Simulation summary

compound, symmetry, theory, result
orthorhombic Lu(SH)S, Cmc21, r²SCAN + SOC, spin-orbit-induced spin splitting in the valence band 0.00 meV; conduction-band spin splitting Δc 6 meV
tetragonal WReFe2Pt4, P4/mmm, r²SCAN, maximum magnetic moment on an individual atom 3.06 Bohr magnetons; Js 0.00 T; absolute spin polarisation at the Fermi level 0.00 %; magnetic energy difference ΔE = E_other − EFM (lowest-energy other order) -16 meV per magnetic atom